Computed values

InB3O6 in #5, valence-band holes
functional: r2SCAN + spin-orbit coupling
Seebeck coefficient α for a doping density of 1e+18/cm³ at 600 K: 731 μV K⁻¹
Seebeck coefficient α for a doping density of 1e+19/cm³ at 600 K: 533 μV K⁻¹
Seebeck coefficient α for a doping density of 1e+20/cm³ at 600 K: 336 μV K⁻¹
Seebeck coefficient α for a doping density of 1e+21/cm³ at 600 K: 153 μV K⁻¹

Sr2WO5 in Pnma, holes
functional: HSE06 + spin-orbit coupling
Seebeck coefficient α for a doping density of 1e+18/cm³ at 600 K: 785 μV K⁻¹
Seebeck coefficient α for a doping density of 1e+19/cm³ at 600 K: 587 μV K⁻¹
Seebeck coefficient α for a doping density of 1e+20/cm³ at 600 K: 389 μV K⁻¹
Seebeck coefficient α for a doping density of 1e+21/cm³ at 600 K: 197 μV K⁻¹

Ag3BO3 (silver(I) orthoborate) in #167, electrons as charge carriers
functional: r2SCAN + spin-orbit coupling
Seebeck coefficient α for a doping density of 1e+18/cm³ at 600 K: -516 μV K⁻¹
Seebeck coefficient α for a doping density of 1e+19/cm³ at 600 K: -320 μV K⁻¹
Seebeck coefficient α for a doping density of 1e+20/cm³ at 600 K: -141 μV K⁻¹

Na2UTe2O10 in #12, electrons as charge carriers
functional: r2SCAN + spin-orbit coupling
remark: The electrons are so heavy that they may hop rather than move in bands, which the calculation assumes
Seebeck coefficient α for a doping density of 1e+18/cm³ at 600 K: -784 μV K⁻¹
Seebeck coefficient α for a doping density of 1e+19/cm³ at 600 K: -586 μV K⁻¹
Seebeck coefficient α for a doping density of 1e+20/cm³ at 600 K: -386 μV K⁻¹
Seebeck coefficient α for a doping density of 1e+21/cm³ at 600 K: -181 μV K⁻¹

Ba3B2N4 in P212121, electrons
functional: r2SCAN + spin-orbit coupling
Seebeck coefficient α for a doping density of 1e+18/cm³ at 600 K: -614 μV K⁻¹
Seebeck coefficient α for a doping density of 1e+19/cm³ at 600 K: -416 μV K⁻¹
Seebeck coefficient α for a doping density of 1e+20/cm³ at 600 K: -220 μV K⁻¹
Seebeck coefficient α for a doping density of 1e+21/cm³ at 600 K: -60 μV K⁻¹

YZnGe in #194, valence-band holes
functional: r2SCAN + spin-orbit coupling
remark: The undoped crystal's own electrons and holes change the coefficient by 10 μV/K or more up to 10²¹ per cm³ at 300 K, up to 10²¹ at 600 K and up to 10²¹ at 900 K, and the second set's often at heavier doping and lower temperature too. Those values, of which some even have their sign reversed, hang on the overlap, and on giving electrons and holes the same relaxation time. r2SCAN can close a real gap. HSE06 gives these bands no gap
Seebeck coefficient α for a doping density of 1e+18/cm³ at 600 K: -13 μV K⁻¹
Seebeck coefficient α for a doping density of 1e+19/cm³ at 600 K: -13 μV K⁻¹
Seebeck coefficient α for a doping density of 1e+21/cm³ at 600 K: -13 μV K⁻¹

BaAgBiTe3 in #11, valence-band holes
functional: r2SCAN + spin-orbit coupling
remark: The undoped crystal's own electrons and holes change the coefficient by 10 μV/K or more up to 10¹⁸ per cm³ at 300 K, up to 10¹⁹ at 600 K and up to 10²⁰ at 900 K, and the second set's often at heavier doping and lower temperature too. Those values, of which some even have their sign reversed, hang on the gap, and on giving electrons and holes the same relaxation time. r2SCAN usually makes a gap too narrow. HSE06 gives these bands a gap of 0.54 eV
Seebeck coefficient α for a doping density of 1e+18/cm³ at 600 K: -139 μV K⁻¹
Seebeck coefficient α for a doping density of 1e+19/cm³ at 600 K: 105 μV K⁻¹
Seebeck coefficient α for a doping density of 1e+20/cm³ at 600 K: 219 μV K⁻¹

YCu4In in F-43m, holes
functional: HSE06 + spin-orbit coupling
Seebeck coefficient α for a doping density of 1e+18/cm³ at 600 K: 13 μV K⁻¹
Seebeck coefficient α for a doping density of 1e+19/cm³ at 600 K: 22 μV K⁻¹
Seebeck coefficient α for a doping density of 1e+20/cm³ at 600 K: 96 μV K⁻¹
Seebeck coefficient α for a doping density of 1e+21/cm³ at 600 K: 138 μV K⁻¹

MgInGaSe4 in I-4, holes
functional: r2SCAN + spin-orbit coupling
Seebeck coefficient α for a doping density of 1e+18/cm³ at 600 K: 715 μV K⁻¹
Seebeck coefficient α for a doping density of 1e+19/cm³ at 600 K: 517 μV K⁻¹
Seebeck coefficient α for a doping density of 1e+20/cm³ at 600 K: 322 μV K⁻¹
Seebeck coefficient α for a doping density of 1e+21/cm³ at 600 K: 148 μV K⁻¹

BaBiAlS4 in P21/m, holes
functional: r2SCAN + spin-orbit coupling
Seebeck coefficient α for a doping density of 1e+18/cm³ at 600 K: 696 μV K⁻¹
Seebeck coefficient α for a doping density of 1e+19/cm³ at 600 K: 498 μV K⁻¹
Seebeck coefficient α for a doping density of 1e+20/cm³ at 600 K: 301 μV K⁻¹
Seebeck coefficient α for a doping density of 1e+21/cm³ at 600 K: 119 μV K⁻¹

In2TeSe2 in C2/m, electrons
functional: r2SCAN + spin-orbit coupling
remark: The undoped crystal's own electrons and holes change the coefficient by 10 μV/K or more up to 10¹⁹ per cm³ at 900 K, and the second set's often at heavier doping and lower temperature too. Those values hang on the gap, and on giving electrons and holes the same relaxation time. r2SCAN usually makes a gap too narrow. HSE06 gives these bands a gap of 0.91 eV
Seebeck coefficient α for a doping density of 1e+18/cm³ at 600 K: -549 μV K⁻¹
Seebeck coefficient α for a doping density of 1e+19/cm³ at 600 K: -364 μV K⁻¹
Seebeck coefficient α for a doping density of 1e+20/cm³ at 600 K: -198 μV K⁻¹
Seebeck coefficient α for a doping density of 1e+21/cm³ at 600 K: -75 μV K⁻¹

La2SiO5 in P21/c, holes
functional: r2SCAN + spin-orbit coupling
remark: The holes are so heavy that they may hop rather than move in bands, which the calculation assumes
Seebeck coefficient α for a doping density of 1e+18/cm³ at 600 K: 840 μV K⁻¹
Seebeck coefficient α for a doping density of 1e+19/cm³ at 600 K: 642 μV K⁻¹
Seebeck coefficient α for a doping density of 1e+20/cm³ at 600 K: 443 μV K⁻¹
Seebeck coefficient α for a doping density of 1e+21/cm³ at 600 K: 243 μV K⁻¹

CaCu2O2 in #141, valence-band holes
functional: HSE06 + spin-orbit coupling
Seebeck coefficient α for a doping density of 1e+18/cm³ at 600 K: 786 μV K⁻¹
Seebeck coefficient α for a doping density of 1e+19/cm³ at 600 K: 587 μV K⁻¹
Seebeck coefficient α for a doping density of 1e+20/cm³ at 600 K: 390 μV K⁻¹
Seebeck coefficient α for a doping density of 1e+21/cm³ at 600 K: 204 μV K⁻¹

LaTa3O9 in #62, electrons as charge carriers
functional: HSE06 + spin-orbit coupling
Seebeck coefficient α for a doping density of 1e+18/cm³ at 600 K: -722 μV K⁻¹
Seebeck coefficient α for a doping density of 1e+19/cm³ at 600 K: -523 μV K⁻¹
Seebeck coefficient α for a doping density of 1e+20/cm³ at 600 K: -324 μV K⁻¹
Seebeck coefficient α for a doping density of 1e+21/cm³ at 600 K: -122 μV K⁻¹

KC3O5N4H in #2, electrons as charge carriers
functional: HSE06 + spin-orbit coupling
remark: The electrons are so heavy that they may hop rather than move in bands, which the calculation assumes
Seebeck coefficient α for a doping density of 1e+18/cm³ at 600 K: -786 μV K⁻¹
Seebeck coefficient α for a doping density of 1e+19/cm³ at 600 K: -588 μV K⁻¹
Seebeck coefficient α for a doping density of 1e+20/cm³ at 600 K: -389 μV K⁻¹
Seebeck coefficient α for a doping density of 1e+21/cm³ at 600 K: -186 μV K⁻¹

beta-BaCu4S3, valence-band holes
functional: r2SCAN + spin-orbit coupling
remark: The undoped crystal's own electrons and holes change the coefficient by 10 μV/K or more up to 10¹⁸ per cm³ at 300 K, up to 10¹⁹ at 600 K and up to 10²⁰ at 900 K, and the second set's often at heavier doping and lower temperature too. Those values, of which some even have their sign reversed, hang on the gap, and on giving electrons and holes the same relaxation time. r2SCAN usually makes a gap too narrow. HSE06 gives these bands a gap of 0.88 eV
Seebeck coefficient α for a doping density of 1e+18/cm³ at 600 K: 1 μV K⁻¹
Seebeck coefficient α for a doping density of 1e+19/cm³ at 600 K: 207 μV K⁻¹
Seebeck coefficient α for a doping density of 1e+20/cm³ at 600 K: 174 μV K⁻¹
Seebeck coefficient α for a doping density of 1e+21/cm³ at 600 K: 59 μV K⁻¹